ScNi2Ga3 in #191
functional: DFT (r2SCAN)
energy above hull: 67 meV/atom
cohesive energy: 4.17 eV/atom
states at Fermi level: 0.41 per eV per atom
unenhanced Sommerfeld coefficient: 5.76 mJ/(mol K²)
density: 7.08 g/cm³

TiIrCuZn in #119
functional: DFT (r2SCAN)
energy above hull: 71 meV/atom
cohesive energy: 4.76 eV/atom
states at Fermi level: 0.43 per eV per atom
unenhanced Sommerfeld coefficient: 4.04 mJ/(mol K²)
density: 11.21 g/cm³
formation energy with spin-orbit coupling: -0.457 eV/atom

Ni2RhSb in #12
functional: DFT (r2SCAN)
energy above hull: 104 meV/atom
cohesive energy: 4.48 eV/atom
states at Fermi level: 0.77 per eV per atom
unenhanced Sommerfeld coefficient: 7.24 mJ/(mol K²)
density: 10.5 g/cm³
formation energy with spin-orbit coupling: -0.153 eV/atom

Sc8FeAg2 in #12
functional: DFT (r2SCAN)
energy above hull: 29 meV/atom
cohesive energy: 3.97 eV/atom
states at Fermi level: 0.42 per eV per atom
unenhanced Sommerfeld coefficient: 10.9 mJ/(mol K²)
density: 4.49 g/cm³

Cr6C2N in P-31m
functional: DFT (r2SCAN)
energy above hull: 76 meV/atom
cohesive energy: 4.67 eV/atom
states at Fermi level: 0.54 per eV per atom
unenhanced Sommerfeld coefficient: 11.34 mJ/(mol K²)
density: 6.29 g/cm³

LaCu2Ag in #166
functional: DFT (r2SCAN)
energy above hull: 77 meV/atom
cohesive energy: 3.78 eV/atom
states at Fermi level: 0.66 per eV per atom
unenhanced Sommerfeld coefficient: 6.20 mJ/(mol K²)
density: 7.67 g/cm³

Na2SrAg2As2 in #166
functional: DFT (r2SCAN)
energy above hull: 32 meV/atom
cohesive energy: 2.84 eV/atom
states at Fermi level: 0.005 per eV per atom
unenhanced Sommerfeld coefficient: 0.084 mJ/(mol K²)
density: 5.16 g/cm³

Zn in #12
functional: DFT (r2SCAN)
energy above hull: 11 meV/atom
cohesive energy: 1.46 eV/atom
states at Fermi level: 0.19 per eV per atom
unenhanced Sommerfeld coefficient: 0.45 mJ/(mol K²)
density: 7.52 g/cm³
experiment: Zn (P63/mmc): cohesive energy 131 kJ/mol (heat of atomization), density 7130 kg/m³ (293 K); Zn (hcp, P63/mmc): Sommerfeld coefficient 0.66 mJ/(mol K²)

V4ReRu in #123
functional: DFT (r2SCAN)
energy above hull: 0.0 meV/atom
cohesive energy: 5.81 eV/atom
states at Fermi level: 0.55 per eV per atom
unenhanced Sommerfeld coefficient: 7.74 mJ/(mol K²)
density: 10.16 g/cm³
formation energy with spin-orbit coupling: -0.385 eV/atom

EuHfGe2O7 in C2
functional: DFT (r2SCAN)
energy above hull: 23 meV/atom
cohesive energy: 5.95 eV/atom
states at Fermi level: 0.14 per eV per atom
unenhanced Sommerfeld coefficient: 3.5 mJ/(mol K²)
density: 6.45 g/cm³
formation energy with spin-orbit coupling: -2.656 eV/atom

Hf4RhZn in #123
functional: DFT (r2SCAN)
energy above hull: 0.0 meV/atom
cohesive energy: 5.83 eV/atom
states at Fermi level: 0.56 per eV per atom
unenhanced Sommerfeld coefficient: 7.86 mJ/(mol K²)
density: 12.81 g/cm³
formation energy with spin-orbit coupling: -0.439 eV/atom

CoAl5 in #51
functional: DFT (r2SCAN)
energy above hull: 79 meV/atom
cohesive energy: 3.96 eV/atom
states at Fermi level: 0.28 per eV per atom
unenhanced Sommerfeld coefficient: 3.96 mJ/(mol K²)
density: 3.49 g/cm³

CaCrNiP2 in #119
functional: DFT (r2SCAN)
energy above hull: 34 meV/atom
cohesive energy: 4.25 eV/atom
states at Fermi level: 0.25 per eV per atom
unenhanced Sommerfeld coefficient: 2.95 mJ/(mol K²)
density: 4.32 g/cm³

Sc6Bi3As2Te in #12
functional: DFT (r2SCAN)
energy above hull: 55 meV/atom
cohesive energy: 4.41 eV/atom
states at Fermi level: 0.28 per eV per atom
unenhanced Sommerfeld coefficient: 7.8 mJ/(mol K²)
density: 6.63 g/cm³
formation energy with spin-orbit coupling: -1.147 eV/atom

Sc6CoCu in #139
functional: DFT (r2SCAN)
energy above hull: 59 meV/atom
cohesive energy: 4.19 eV/atom
states at Fermi level: 0.88 per eV per atom
unenhanced Sommerfeld coefficient: 16.64 mJ/(mol K²)
density: 3.89 g/cm³

BaRh4O8 in R-3m
functional: DFT (r2SCAN)
energy above hull: 61 meV/atom
cohesive energy: 4.86 eV/atom
states at Fermi level: 0.33 per eV per atom
unenhanced Sommerfeld coefficient: 10.1 mJ/(mol K²)
density: 5.67 g/cm³

Y6CoIr in Pmc21
functional: DFT (r2SCAN)
energy above hull: 18 meV/atom
cohesive energy: 4.88 eV/atom
states at Fermi level: 0.96 per eV per atom
unenhanced Sommerfeld coefficient: 18.16 mJ/(mol K²)
density: 6.07 g/cm³
formation energy with spin-orbit coupling: -0.308 eV/atom

BaAg2BiS4 in I-42m
functional: r²SCAN+rVV10
energy above hull: 90 meV/atom
cohesive energy: 3.68 eV/atom
states at Fermi level: 0.24 per eV per atom
unenhanced Sommerfeld coefficient: 4.56 mJ/(mol K²)
density: 5.76 g/cm³
formation energy with spin-orbit coupling: -0.720 eV/atom

TiMo11 in #65
functional: DFT (r2SCAN)
energy above hull: 0.0 meV/atom
cohesive energy: 5.62 eV/atom
states at Fermi level: 0.52 per eV per atom
unenhanced Sommerfeld coefficient: 14.8 mJ/(mol K²)
density: 9.77 g/cm³

Sc12Co6In in #204
functional: DFT (r2SCAN)
energy above hull: 47 meV/atom
cohesive energy: 4.38 eV/atom
states at Fermi level: 0.67 per eV per atom
unenhanced Sommerfeld coefficient: 30.2 mJ/(mol K²)
density: 4.60 g/cm³

Zr4AlGeC2 in #187
functional: DFT (r2SCAN)
energy above hull: 84 meV/atom
cohesive energy: 6.51 eV/atom
states at Fermi level: 0.36 per eV per atom
unenhanced Sommerfeld coefficient: 6.72 mJ/(mol K²)
density: 5.98 g/cm³

Pt7AlSi2 in I4/mmm
functional: DFT (r2SCAN)
energy above hull: 10 meV/atom
cohesive energy: 6.02 eV/atom
states at Fermi level: 0.34 per eV per atom
unenhanced Sommerfeld coefficient: 8.1 mJ/(mol K²)
density: 15.86 g/cm³
formation energy with spin-orbit coupling: -0.716 eV/atom

Ti4Co2In5 in #10
functional: DFT (r2SCAN)
energy above hull: 15 meV/atom
cohesive energy: 3.95 eV/atom
states at Fermi level: 0.40 per eV per atom
unenhanced Sommerfeld coefficient: 10.2 mJ/(mol K²)
density: 7.43 g/cm³

BaSr3Zn3 in R-3m
functional: DFT (r2SCAN)
energy above hull: 66 meV/atom
cohesive energy: 1.80 eV/atom
states at Fermi level: 0.86 per eV per atom
unenhanced Sommerfeld coefficient: 14.28 mJ/(mol K²)
density: 3.50 g/cm³